{"compound": "TiSi₃O₈", "space_group": "#12", "method": "revTPSS", "conventional cell volume (Z = 2) [Å³]": 205.5}